V_{O} in Bi1 La1 O1 Se2 [P4/nmm] (in the growth that favours it most) was studied in r²SCAN+rVV10 with HSE06 band edges (remark: further charges may be stable; By its imaginary polar vibration the perfect crystal would distort at 0 K, and these numbers are for the undistorted form), where its formation energy with the Fermi level at midgap equals -0.30 eV.

V_{Ag} in Ag2Ta4O11 (silver tantalum oxide) [R-3c] (in equilibrium with the phases into which the crystal would decompose) was studied in r²SCAN with HSE06 band edges (remark: further charges may be stable), where its formation energy with the Fermi level at midgap equals -0.05 eV.

Pt_{i} in MgPdPt2O6 (magnesium palladium platinum oxide) [Cmmm] (in equilibrium with the phases into which the crystal would decompose) was studied in r²SCAN with HSE06 band edges (remark: further charges may be stable), where its formation energy with the Fermi level at midgap equals 4.90 eV.

Within r²SCAN with HSE06 band edges, O vacancy in AgMnO4 [P21/c] (site 4e at 0.2 0.65 0.09, in equilibrium with the phases into which the crystal would decompose) (remark: further charges may be stable) is found to have a formation energy with the Fermi level at midgap of 1.25 eV.

Li_{Hg} in cinnabar mercury telluride (in the growth that favours it most) was studied in r²SCAN+rVV10 with HSE06 band edges (remark: further charges may be stable), where its formation energy with the Fermi level at midgap equals 0.15 eV.

Within r²SCAN+rVV10 with HSE06 band edges, interstitial H in Sm3Au3Bi4 [I-43d] (in the growth that favours it most) is found to have a formation energy with the Fermi level at midgap of 1.50 eV.

Within r²SCAN with HSE06 band edges, La_{Ca} in calcium indate [Fd-3m] (in the growth that favours it most) (remark: further charges may be stable) is found to have a formation energy with the Fermi level at midgap of -0.88 eV.

Al on Hf's site in CuScHfS4 [Imma] (in the growth that favours it most) was studied in r²SCAN with HSE06 band edges, where its formation energy with the Fermi level at midgap equals 0.62 eV.

Within r²SCAN with HSE06 band edges, Se on Sb's site in Hf2Pd2AlSb [I-42d] (in the growth that favours it most) is found to have a formation energy with the Fermi level at midgap of 1.77 eV.

Within r²SCAN with HSE06 band edges, P vacancy in CdGa4P4S [R3m] (site 3a at 0 0 0.05, in the growth that favours it most) (remark: further charges may be stable) is found to have a formation energy with the Fermi level at midgap of 2.33 eV.

O_{i} in Rb4ThMo4O16 (rubidium thorium molybdenum oxide) [C2/c] (in the growth that favours it most) was studied in r²SCAN with HSE06 band edges (remark: further charges may be stable), where its formation energy with the Fermi level at midgap equals 2.03 eV.

Within r²SCAN with HSE06 band edges, N_{O} in ordered Ga1.5Al0.5O3 [R-3] (site 18f at 0.0 0.3 0.38, in the growth that favours it most) (remark: further charges may be stable) is found to have a formation energy with the Fermi level at midgap of 2.51 eV.